Formula & Symmetry & Method & Result \\
\hline
rhombohedral ScF3 & R-3c & DFT (PBE) & volume of the conventional unit cell (hexagonal axes) 403.9 Å³; number of atoms in the cell 24 \\
Pb4CdZn2STe6 & Cm & PET-MAD-S 1.6 (machine-learned potential) & volume of the conventional unit cell 934.3 Å³; number of formula units Z 2 \\
V16Bi3O32 & P1 & r2SCAN+U & volume of the conventional unit cell 582.9 Å³; number of atoms in the cell 51 \\
Zn3Pt2SrBa & Cm & PET-OMat-S (machine-learned potential) & volume of the conventional unit cell 325.3 Å³; number of formula units Z 2 \\